MgZrSb in I4/mmm was studied in r²SCAN, where its formation energy equals -0.59 eV per atom.
Within r²SCAN, LiSnBr3 in P21/m is found to have a formation energy of -1.27 eV per atom.
Within r²SCAN, Sc3ZrCu4 in P4/mmm is found to have a formation energy of -0.23 eV per atom.
Within HSE06+D3(BJ), monoclinic Nb3TeSe8 in #12 is found to have a formation energy of -0.62 eV per atom.